Li on Mg's site in AgMgVO4 (Pnma) was studied in r2SCAN with HSE06 band edges (remark: further charges may be stable), where its zero-phonon line energy E_ZPL for capture of an electron by the defect with charge 0 equals 3.05 eV, its Franck-Condon shift dFC for capture of an electron by a center of charge 0 equals 0.70 eV, its mean phonon energy ħω for electron capture at q = 0 equals 63 meV, its Huang–Rhys factor S (lower bound, electron capture, q = 0) equals 11.1, its classical energy barrier to non-radiative electron capture by the defect in charge state 0 equals 1.97 eV and its free-to-bound emission peak (radiative electron capture, initial q = 0) equals 2.35 eV. TlAgTi2V2O10 (Pna21) was studied in r2SCAN+U, where its E_f equals -2.37 eV per atom.